According to r²SCAN+rVV10, CsAgBaCl4 (cesium silver barium chloride) (P21/m, No. 11) has an electron density of states mass of 0.48 m_e, an effective density of conduction states at 300 K of 8.4e+18 per cm³, a distance to the next conduction band of 1.15 eV, a hole mass of 2.2 m_e, a hole density of states mass of 5.3 m_e and an effective density of valence states at 300 K of 3.1e+20 per cm³. According to r²SCAN, K3Ir2O6 (potassium iridium oxide) (R-3, No. 148) has a hole mass (along c) of 0.41 m_e.